At the PBE+D3(BJ) level, Sn2PtS6 (P-3m1) shows an E_form of -0.5 eV/atom.
According to HSE06, tetragonal barium diazide (Ba(N₃)₂) (I4/mmm, #139) has a mean atomic volume of 18 A^3/atom.
At the PBE level, rock-salt calcium monoselenide (+2% uniaxial strain along [001]) shows a mean atomic volume of 27 A^3/atom.
At the a learned potential, quasi-harmonic to first order, on a structure that the potential relaxed and DFT didn't level, PrMgAu2 (P63/mmc) shows an average linear thermal expansion coefficient at 300 K (machine-learning potential) of 13.7 ppm/°C, a mean linear thermal expansion coefficient from 300 to 1000 K predicted by a machine-learning potential of 14.0 ppm/°C, a Grüneisen γ (300 K, ML potential) of 2.00, a thermal pressure coefficient at 300 K from a machine-learning potential of 3.66 MPa/K, a linear thermal expansion coefficient along the a axis at 300 K from a machine-learning potential of 15.1 ppm/°C and a linear thermal expansion coefficient along the b axis at 300 K from a machine-learned potential of 15.1 ppm/°C.
At the r2SCAN level, hexagonal CaCuSi (calcium copper silicide) (P-6m2, #187) shows a mean atomic volume of 20 A^3/atom.
At the PBEsol level, hexagonal Sr-Y-Pd-Ga compound SrYPd₄Ga₂ (P-6m2, #187) shows a density ρ of 7.88 g/cm³ and an electronic DOS g(E_F) of 0.48 per eV per atom.
At the r2SCAN level, cubic Sc-Zr-Be compound ScZrBe₄ (F-43m, #216) shows a density ρ of 3.68 g/cm³, a decomposition energy ΔE_d (compound minus competing phases) of 131 meV/atom, a cohesive energy (E_coh) of 4.23 eV/atom and an electronic DOS g(E_F) of 0.71 per eV per atom.
At the vdW-DF-cx level, HfNiGe (F-43m) (on the lattice of HfNiSn) shows a net magnetic moment μ of 0.0 μB per atom.
According to PW91, orthorhombic SnGe (tin germanide) (Pmma, #51) (at 6 GPa) (remark: doubtful) has a N(E) within ~0.2 eV of E_F of 0.063 states/eV per atom.
According to the study of a defect (r2SCAN+rVV10, against HSE06's band edges), O incorporated on the N sublattice in cubic Ca₃NF₃ (Pm-3m, #221) has a ΔH_f of the defect at E_F = E_VBM + E_g/2 in its most favorable growth limit of 0.38 eV.
At the r2SCAN level, Si2O(PO4)2 (C2/m) shows an E_form of -2.6 eV/atom.
At the r2SCAN level, monoclinic SrAlSbTe₄ (C2/m, #12) shows a density ρ of 4.71 g/cm³, a decomposition energy ΔE_d (compound minus competing phases) of 57 meV/atom and a cohesive energy (E_coh) of 3.22 eV/atom.